{"compound": "chalcopyrite cadmium tin phosphide", "space_group": "I-42d", "system": "temperature: 300, mass of: Cd, mass: 24.3", "method": "Boltzmann equation in r2SCAN+rVV10, with Cd's mass set to 24.3", "share of the lattice thermal conductivity that is tunnelling between modes at 300 K by the Boltzmann equation in r2SCAN, with one element's mass changed [%]": 1.00, "share of the heat-carrying phonons' scattering that is by four-phonon collisions at 300 K by the Boltzmann equation in r2SCAN, with one element's mass changed [%]": 12.0, "free path beyond which half of the heat is carried at 300 K by the Boltzmann equation in r2SCAN, with one element's mass changed [nm]": 262.8, "lattice thermal conductivity along a at 300 K by the Boltzmann equation in r2SCAN, with one element's mass changed [W/(m K)]": 18.77, "lattice thermal conductivity along b at 300 K by the Boltzmann equation in r2SCAN, with one element's mass changed [W/(m K)]": 18.77, "lattice thermal conductivity along c at 300 K by the Boltzmann equation in r2SCAN, with one element's mass changed [W/(m K)]": 19.82}
{"compound": "zincblende zinc sulfide", "system": "temperature: 300, grain: 20, mass of: S, mass: 79.0", "method": "Boltzmann equation in r2SCAN, with S's mass set to 79", "share of the lattice thermal conductivity that is tunnelling between modes at 300 K by the Boltzmann equation in r2SCAN, with one element's mass changed [%]": 1.00, "share of the heat-carrying phonons' scattering that is by four-phonon collisions at 300 K by the Boltzmann equation in r2SCAN, with one element's mass changed [%]": 15.0, "free path beyond which half of the heat is carried at 300 K by the Boltzmann equation in r2SCAN, with one element's mass changed [nm]": 90.1, "lattice thermal conductivity along a at 300 K by the Boltzmann equation in r2SCAN, with one element's mass changed [W/(m K)]": 25.61, "lattice thermal conductivity along b at 300 K by the Boltzmann equation in r2SCAN, with one element's mass changed [W/(m K)]": 25.61, "lattice thermal conductivity along c at 300 K by the Boltzmann equation in r2SCAN, with one element's mass changed [W/(m K)]": 25.61}
{"compound": "ordered CdSiAs0.5P1.5", "space_group": "C2", "system": "temperature: 300, mass of: Cd, mass: 24.3", "method": "Boltzmann equation in r2SCAN, with Cd's mass set to 24.3", "share of the lattice thermal conductivity that is tunnelling between modes at 300 K by the Boltzmann equation in r2SCAN, with one element's mass changed [%]": 0.60, "share of the heat-carrying phonons' scattering that is by four-phonon collisions at 300 K by the Boltzmann equation in r2SCAN, with one element's mass changed [%]": 8.1, "free path beyond which half of the heat is carried at 300 K by the Boltzmann equation in r2SCAN, with one element's mass changed [nm]": 210.9, "lattice thermal conductivity along a at 300 K by the Boltzmann equation in r2SCAN, with one element's mass changed [W/(m K)]": 17.17, "lattice thermal conductivity along b at 300 K by the Boltzmann equation in r2SCAN, with one element's mass changed [W/(m K)]": 16.76, "lattice thermal conductivity along c at 300 K by the Boltzmann equation in r2SCAN, with one element's mass changed [W/(m K)]": 18.53}